Within HSE, the Te 3d5/2 core level of Te2O5 (P21) is found to have an E_B referred to the valence-band maximum (VBM) of 571.18 eV. The Sn 3d5/2 core level of Ca2SnO4 (Pbam) was studied in HSE, where its E_B referred to the valence-band maximum (VBM) equals 480.62 eV.